Computed values

| Crystal | Space group | Method | Occupation n_3d per V atom | Centre of gravity of the occupied V 3d states with respect to the Fermi energy [eV] | Occupation n_5s per In atom | Centre of gravity of the occupied In 5s states with respect to the Fermi energy [eV] | Occupation n_5p per In atom | Centre of gravity of the occupied In 5p states with respect to the Fermi energy [eV] |
|---|---|---|---|---|---|---|---|---|
| V4InGeN2 | P-6m2, No. 187 | DFT (r2SCAN) | 3.8 | -2.46 | 1.1 | -6.03 | 2.3 | -3.49 |